DFT results

When Au4CuMg5 (space group #123) is calculated with r2SCAN, the volume-normalised absorption cross-section of a small spherical particle in water over 400–700 nm is 8.1 μm²/μm³ and the volume-normalised absorption cross-section of a small spherical particle in water over 700–1350 nm is 2.2 μm²/μm³.
When MnInO5B (space group #143) is calculated with r2SCAN+U, the net spin moment is 0.00 μ_B/atom.
When BaAu3Ge (space group P4/nmm) is calculated with r2SCAN, the Drude plasma frequency is 4.55 eV, the √⟨v_F²⟩ is 6.01 ×10⁵ m/s, the ρ·λ is 17.1 ×10⁻¹⁶ Ω m², the lowest Drude plasma frequency is 3.88 eV, the largest principal plasma frequency is 5.66 eV and the resistivity–mean free path product along the best axis is 12.1 ×10⁻¹⁶ Ω m².
When F (space group P21/c) is calculated with rev-vdW-DF2, the calculated lowest direct bandgap is 2.657 eV.
We ran HSE06 on YSmNa2Te4 (space group #10) (remark: 4f levels left out) and found that its calculated energy gap is 1.76 eV.
When Ga2NiSe4 (space group #164) is calculated with r2SCAN, the density is 5.24 g/cm^3, the decomposition energy (negative if stable) is -17 meV per atom and the cohesion energy is 3.54 eV atom⁻¹.
When Zn2Cr (space group #194) is calculated with r2SCAN, the maximum on-site magnetic moment is 3.68 Bohr magnetons, the magnetization is 0.00 T, the modulus of the electron spin polarization P(EF) is 0.00 % and the FM stabilisation energy against the most favourable competing order is -496.7 meV per magnetic atom.
When UCrSe3 (space group #62) is calculated with r2SCAN (remark: without LO-TO splitting), the ω_max(Γ) is 243 cm⁻¹.
We ran r2SCAN+rVV10 on Au2GeMoO6 (space group #2) and found that its V/N is 14.1 Å³/atom.
We ran r2SCAN+rVV10 on SnNiSb2S6 (space group #14) and found that its maximum on-site magnetic moment is 1.37 Bohr magnetons, its magnetization is 0.00 T and its FM stabilisation energy against the most favourable competing order is -16.4 meV per magnetic atom.
We ran r2SCAN on IrTaSi (space group #216) (-2.25% biaxial (001) strain at constant perpendicular cell length) and found that its average nearest-neighbor distance is 2.526 Å, its distance from tantalum to the closest atom in its first coordination shell is 2.526 Å and its largest Ta–ligand distance in the first coordination shell is 2.526 Å.
We ran HSE06+SOC on AlP/Ga0.6875In0.3125As (substrate: GaAs(001)) and found that its conduction-band edge of Ga0.6875In0.3125As above that of AlP is 0.017 eV, its valence-band edge of AlP above that of Ga0.6875In0.3125As is -1.024 eV, its calculated band gap Eg of AlP is 1.886 eV and its calculated band gap Eg of Ga0.6875In0.3125As is 0.878 eV.
As measured, SrCrO3 (tetragonal perovskite, P4/mmm) has an ordered moment of 0.8 μB (for Cr, minority tetragonal phase). When SrCrO3 (space group P21/m) is calculated with r2SCAN+U, the maximum sphere-projected spin moment is 1.68 Bohr magnetons and the energy of the most stable non-altermagnetic spin configuration with respect to the most stable altermagnetic one is -28 meV per magnetic atom.
When Mn4GaAl (space group Cmmm) (-2.4% biaxial strain in the (001) plane) is calculated with PET-OMat-S (machine-learned potential) (remark: without LO-TO splitting), the ω_max(Γ) is 396 cm⁻¹.
We ran r2SCAN on GaAuTi2 (space group #123) (remark: the magnetic order is undecided) and found that its maximum on-site magnetic moment is 0.73 Bohr magnetons, its magnetization is 0.00 T, its modulus of the electron spin polarization P(EF) is 0.00 % and its FM stabilisation energy against the most favourable competing order is -4 meV per magnetic atom.
When Sn2IrNiMg2Li2 (space group #115) is calculated with r2SCAN, the Drude plasma frequency is 5.52 eV, the √⟨v_F²⟩ is 7.27 ×10⁵ m/s, the ρ·λ is 12.1 ×10⁻¹⁶ Ω m², the lowest Drude plasma frequency is 4.87 eV, the largest principal plasma frequency is 5.81 eV and the resistivity–mean free path product along the best axis is 10.9 ×10⁻¹⁶ Ω m².
When the V_Sm^0 defect in SmTe3 (space group #63) (Sm-rich conditions) is calculated with r2SCAN+rVV10, the unrelaxed defect formation energy is 6.68 eV.
When Sn2Hg3Rb2S8 (space group #2) is calculated with PBEsol, the ΔHf is -0.54 eV atom⁻¹.
We ran r2SCAN on Co2LaB2C (space group #139) and found that its N_5d(EF) of La in states/(eV·La atom) is 0.18, its N_4f(EF) of La in states/(eV·La atom) is 0.027, its N_3d(EF) of Co in states/(eV·Co atom) is 0.79, its N_2p(EF) of B in states/(eV·B atom) is 0.069 and its N_2p(EF) of C in states/(eV·C atom) is 0.076.
When Rb2RuBr4F2 (space group C2/m) is calculated with r2SCAN+rVV10, the electric field gradient (EFG) Vzz at rubidium nuclei is 2.10 ×10²¹ V/m², the EFG asymmetry parameter η at the Rb site is 0.31, the Rb quadrupolar coupling constant CQ (absolute value) is 6.78 MHz, the position of the highest-frequency peak in the rubidium NQR spectrum is 3.45 MHz, the electric field gradient (EFG) Vzz at ruthenium nuclei is 13.9 ×10²¹ V/m² and the EFG asymmetry parameter η at the Ru site is 0.00.
We ran HSE06 on CsICl4 (space group C2/c) and found that its calculated energy gap is 3.48 eV.
When Rh3Co3V2 (space group #47) is calculated with r2SCAN, the elastic shear modulus is 108 GPa, the Young modulus is 278 GPa, the Poisson's coefficient ν is 0.28, the density is 9.77 g/cm^3, the bulk modulus under hydrostatic loading is 213 GPa and the elastic anisotropy index Aᵁ is 1.6.
We ran PBEsol+SOC on Sn2Pd4YLa (space group #187) and found that its SC gap is 0.034 meV, its London penetration depth λL is 50 nm, its superconducting coherence length is 2400 nm, its electronic heat capacity coefficient renormalised by electron-phonon coupling is 15 mJ/(K² mol of formula units), its DOS at EF summed over both spin channels is 0.55 per eV per atom and its plasma frequency is 4.7 eV.
When holes in 2H-WS2 (space group P63/mmc) is calculated with r2SCAN+SOC (remark: The undoped crystal's own electrons and holes change the coefficient by 10 μV/K or more up to 10¹⁸ per cm³ at 900 K, and the second set's often at heavier doping and lower temperature too. Those values hang on the gap, and on giving electrons and holes the same relaxation time. r2SCAN usually makes a gap too narrow. HSE06 gives these bands a gap of 1.51 eV), the peak thermoelectric power factor per relaxation time at 300 K is 3.6 ×10¹⁰ W/(m K² s), the peak thermoelectric power factor per relaxation time at 600 K is 12 ×10¹⁰ W/(m K² s) and the peak thermoelectric power factor per relaxation time at 900 K is 24 ×10¹⁰ W/(m K² s).
We ran r2SCAN+rVV10 on CuO2F3 (space group #10) and found that its incompressibility is 38 GPa.
When Zr8Sc7CuN16 (space group #139) is calculated with r2SCAN, the incompressibility is 238 GPa.
We ran LDA+SOC on an ultrathin sheet of ordered AlSe0.5S0.5 (same cell size and shape as Ga2SeS) and found that its E_vac − E_CBM is 4.23 eV.
When Ga4Co (space group #166) is calculated with r2SCAN, the imaginary dielectric function ε2 (interband only) at 3 eV is 19 and the imaginary dielectric function ε2 (interband only) at 5 eV is 5.7.
When ordered W0.5Mo0.5S2 (space group #187) is calculated with PET-OMat-S+D3(BJ) (machine-learned potential), the V/N is 17.6 Å³/atom.
We ran an estimate of the branch point (r2SCAN) on ordered Ge0.125Si0.875 (space group #160) and found that its branch-point energy relative to the valence band maximum is -0.13 eV.
When Pt (111) on top of Nb2C (01−11) is calculated with r2SCAN+rVV10 (remark: this method failed its lab check), the separation work is 4.53 J m⁻², the work of adhesion Wad (at most 2γ_metal) is 4.20 J m⁻² and the contact angle (CA) is 0 deg.
When O vacancy in Na2BeB2O5 (space group C2/c) (site 8f at 0.16 0.33 0.66) is calculated with DD-RSH-CAM (remark: further charges may be stable), the (+2/+1) thermodynamic transition level above the valence band edge is 4.78 eV, the (+2/+1) thermodynamic transition level below the conduction band edge is 4.86 eV, the (+1/0) thermodynamic transition level above the valence band edge is 5.56 eV and the (+1/0) thermodynamic transition level below the conduction band edge is 4.08 eV.